Computed values

Within DFT (PBEsol), B3 BeS (+3% uniaxial strain along [111], other dimensions held) is found to have a lowest optical phonon at the zone centre (negative if imaginary) of 536.5 cm⁻¹.
In3PAsSb (space group P3m1) was studied in MACE-MPA-0 (machine-learned potential), where its lowest optical phonon at the zone centre (negative if imaginary) equals 33.22 cm⁻¹.
tetragonal PdO (at 15 GPa) was studied in RPBE, where its lowest optical phonon at the zone centre (negative if imaginary) equals 151.1 cm⁻¹.
Within DFT (PBE), antiperovskite Sc3InC (space group Pm-3m) is found to have a lowest optical phonon at the zone centre (negative if imaginary) of 135.3 cm⁻¹.
Within DFT (PBEsol), B1 Li1 O4 Pb1 (space group I-4) (on the lattice of LiBGeO4) is found to have a lowest optical phonon at the zone centre (negative if imaginary) of 140.8 cm⁻¹.
Within GFN1-xTB (tight binding), Sn5Ge3Si4 (space group P3m1) is found to have a lowest optical phonon at the zone centre (negative if imaginary) of 22.59 cm⁻¹.
V1 Zn3 (space group Pm-3m) (at 4 GPa) was studied in DFT-LDA, where its lowest optical phonon at the zone centre (negative if imaginary) equals 171.1 cm⁻¹.
Within PET-OMat-S (machine-learned potential), InBNAs (space group R3m) is found to have a lowest optical phonon at the zone centre (negative if imaginary) of 49.38 cm⁻¹.
Within DFT-LDA, Al1 As2 Ga2 Sb1 (space group P3m1) is found to have a lowest optical phonon at the zone centre (negative if imaginary) of 46.92 cm⁻¹.
Be2 Hg1 P2 (space group P-3m1) was studied in PET-MAD-S 1.6 (machine-learned potential), where its lowest optical phonon at the zone centre (negative if imaginary) equals -50.83 cm⁻¹.
Within DFT (PBEsol), C1 Hf1 Mo1 Nb1 (space group P-6m2) is found to have a lowest optical phonon at the zone centre (negative if imaginary) of -40.12 cm⁻¹.
Within DFT (PBEsol), vacancy-ordered double perovskite Rb2TiCl6 (space group Fm-3m) is found to have a lowest optical phonon at the zone centre (negative if imaginary) of 43.05 cm⁻¹.
fluorite-type LaH2 (space group Fm-3m) (+1% biaxial strain in the (001) plane) was studied in SevenNet-0 (machine-learned potential), where its lowest optical phonon at the zone centre (negative if imaginary) equals 599.5 cm⁻¹.
Within MACE-MPA-0 (machine-learned potential), Ge2 La1 Si2 (space group P-3m1) is found to have a lowest optical phonon at the zone centre (negative if imaginary) of 67.24 cm⁻¹.
Within PET-OMAD-S (machine-learned potential), Ag1 Ta1 (space group P4/nmm) is found to have a lowest optical phonon at the zone centre (negative if imaginary) of 116.3 cm⁻¹.
Within DFT (PBEsol), Ba1 Ga2 H2 (space group P-3m1) is found to have a lowest optical phonon at the zone centre (negative if imaginary) of 102.3 cm⁻¹.
cubic SrCl2 (-0.5% biaxial strain in the (110) plane) was studied in DFT (PBEsol), where its lowest optical phonon at the zone centre (negative if imaginary) equals 140.9 cm⁻¹, its mean lattice thermal conductivity at 300 K equals 2.911 W/(m K) and its mean lattice thermal conductivity at 300 K with a single isotope of each element equals 2.934 W/(m K). In the lab, unstrained SrCl2 (Fm-3m) shows a thermal conductivity of 2.2074 W/(m K) (ceramic, 299.01 K, 99% dense, hot pressed with 3 vol% TiO2, corrected for radiation and TiO2, radial heat flow).
Hf1 N4 Nb1 Zr2 (space group P-6m2) was studied in r2SCAN meta-GGA, where its lowest optical phonon at the zone centre (negative if imaginary) equals 102.1 cm⁻¹.
Within PET-MAD-S 1.6 (machine-learned potential), Al1 Li1 P3 Ta1 (space group Ama2) is found to have a lowest optical phonon at the zone centre (negative if imaginary) of 25.01 cm⁻¹.
Pd1 Pt1 Sn2 (space group P-3m1) was studied in r2SCAN meta-GGA, where its lowest optical phonon at the zone centre (negative if imaginary) equals 89.98 cm⁻¹.
C2 Si1 Sn1 (space group R3m) (+0.8% biaxial strain in the (0001) plane) was studied in DFT (PBEsol), where its lowest optical phonon at the zone centre (negative if imaginary) equals 167.8 cm⁻¹.
NaCl-type LiI (+2% uniaxial strain along [001]) was studied in r2SCAN meta-GGA, where its lowest optical phonon at the zone centre (negative if imaginary) equals 84.18 cm⁻¹.
Cl2 I1 Rb1 (space group R-3m) was studied in PET-OMat-S (machine-learned potential), where its lowest optical phonon at the zone centre (negative if imaginary) equals 27.99 cm⁻¹.
H2 Pb1 (space group P4_2/mnm) was studied in DFT (PBEsol), where its lowest optical phonon at the zone centre (negative if imaginary) equals -447.2 cm⁻¹.
Ge1 O7 Si1 Y2 (space group Cm) was studied in SevenNet-l3i5 (machine-learned potential), where its lowest optical phonon at the zone centre (negative if imaginary) equals 91.48 cm⁻¹.
CrB-type NbB (-0.5% uniaxial strain along [010]) was studied in SevenNet-0 (machine-learned potential), where its lowest optical phonon at the zone centre (negative if imaginary) equals 131.4 cm⁻¹.
Within PET-MAD-S 1.6 (machine-learned potential), C2 Si1 Zr1 (space group P3m1) is found to have a lowest optical phonon at the zone centre (negative if imaginary) of 211.3 cm⁻¹.
Within DFT (PBEsol), Al1 N2 Sc1 (space group P-4m2) (+0.75% biaxial strain in the (100) plane) is found to have a lowest optical phonon at the zone centre (negative if imaginary) of 264.7 cm⁻¹, a mean lattice thermal conductivity at 300 K of 80.39 W/(m K), a lattice thermal conductivity across the c axis at 300 K of 92.83 W/(m K), a lattice thermal conductivity along the c axis at 300 K of 55.50 W/(m K) and a mean lattice thermal conductivity at 300 K with a single isotope of each element of 80.44 W/(m K).
Within DFT (PBEsol), wurtzite ZnO (space group P63mc) is found to have a lowest optical phonon at the zone centre (negative if imaginary) of 94.79 cm⁻¹, a mean lattice thermal conductivity at 300 K of 46.75 W/(m K), a lattice thermal conductivity across the c axis at 300 K of 44.39 W/(m K), a lattice thermal conductivity along the c axis at 300 K of 51.47 W/(m K) and a mean lattice thermal conductivity at 300 K with a single isotope of each element of 51.99 W/(m K). In experiments on it, the thermal conductivity is 60 W/(m K) (ceramic, 298 K, 0.5% porosity), the thermal conductivity is 60 W/(m K) (wurtzite, in the basal plane) and the thermal conductivity is 54 W/(m K) (single crystal, along c, 300 K).
Ag1 Au2 Sn1 (space group P-6m2) was studied in DFT (PBEsol), where its lowest optical phonon at the zone centre (negative if imaginary) equals 77.61 cm⁻¹.
Within DFT (PBE), delta-WC (+2% biaxial strain in the (0001) plane) is found to have a lowest optical phonon at the zone centre (negative if imaginary) of 544.4 cm⁻¹.
hexagonal close-packed Ag was studied in r2SCAN meta-GGA, where its lowest optical phonon at the zone centre (negative if imaginary) equals 68.24 cm⁻¹.